MoTi4C5 [I4/m, no. 87], spin-orbit: if heavy; r²SCAN with the coupling to phonons; electronic heat capacity coefficient calculated with r2SCAN, after any correction for spin-orbit interaction: 10.93 mJ/(mol K²)
C10H8AgCuN5O8 [P-1]; r²SCAN+rVV10 shifted to the HSE06 gap; index of refraction at 589 nm for light polarized 34° from the c-axis: 1.66; index of refraction at 18° to the a-axis for a wavelength of 589 nm: 1.84; principal refractive index at 589 nm (46° from b): 1.98
FeLa [Fmmm, no. 69]; r²SCAN+rVV10; logarithmic volume derivative of the magnetic moment: 0.64; bulk modulus −V(∂P/∂V): 23.2 GPa
PdRuHf2Sb2 [I-42d, no. 122]; r2SCAN meta-GGA; constant-volume specific heat (Cv, 298 K): 0.177 J g⁻¹ K⁻¹
ZnMg5O6 [C2/m, no. 12], Zn self-interstitial, in the growth that favours it most; r²SCAN with HSE06 band edges (remark: further charges may be stable); midgap formation energy: 5.72 eV
UMgTl2Se4 [P2/m, no. 10]; r²SCAN+rVV10; principal component of the electric field gradient at the magnesium site: -0.21 ×10²¹ V/m²; quadrupole asymmetry parameter for magnesium: 0.28; magnitude of C_Q(Mg): 1.03 MHz; highest Mg NQR frequency: 0.305 MHz
TaRhBaO6 [P312, no. 149]; r²SCAN shifted to the HSE06 gap; calculated energy difference ΔE (absorption onset minus band gap): 0.04 eV; direct absorption edge (α = 10 μm⁻¹): 1.40 eV; ideal solar cell efficiency for a 0.5 μm thick absorber with direct absorption only: 32.0 %
Nb4C3 [I4/mmm]; MS1; calculated energy gap: 0.00 eV
ScLa4 [I4/mmm, no. 139]; r2SCAN meta-GGA; magnetization: 0.047 T; spin polarization at the Fermi level: 21 %
Ti2VMoC4 [R3m], (11-20) surface, 4.5 Å film; r²SCAN+SOC (remark: doubtful: it includes the strain energy of another functional's geometry); surface energy σ: 3.39 J m⁻²
Ca2SrTe3 [P-3m1, no. 164]; GGA-PBEsol; directionally averaged hole effective mass (harmonic mean): 0.309 m_0; modulus of rigidity (Hill average): 23.94 GPa; E_Hill: 59.57 GPa; elastic tensor component C11: 68.64 GPa; elastic tensor component C12: 20.24 GPa
SbAsTe3 [C2/m, no. 12]; r²SCAN+SOC (remark: The undoped crystal's own electrons and holes change the coefficient by 10 μV/K or more up to 10¹⁸ per cm³ at 300 K, up to 10¹⁹ at 600 K and up to 10²⁰ at 900 K, and the second set's often at heavier doping and lower temperature too. Those values, of which some even have their sign reversed, hang on the gap, and on giving electrons and holes the same relaxation time. r2SCAN usually makes a gap too narrow. HSE06 gives these bands a gap of 0.35 eV); intrinsic S at 300 K: 38 uV/K; intrinsic S at 600 K: -46 uV/K; intrinsic S at 900 K: -64 uV/K